Computed values

* NiRu (No. 221), with the lattice vectors of NiMn: DFT-r2SCAN density of electronic states g(E) within roughly 0.2 eV on either side of the Fermi level 1.138 states/eV per atom, mean magnitude of the group velocity on the Fermi surface 4.452 10⁵ m/s, largest local magnetic moment (spin contribution) 0.000 μ_B
* CdGaON (No. 29): DFT-r2SCAN hull distance 51 meV atom⁻¹, cohesive energy (E_coh) 3.82 eV atom⁻¹, theoretical density 6.56 g/cc
* Zr6TiNb (I4/mmm): DFT-r2SCAN volume dependence of the magnetic moment, ∂ln m/∂ln V 4.11, B 87.6 GPa
* MgTaPt6 (No. 65): DFT-HSE06 mean atomic volume 15.4 Å^3/atom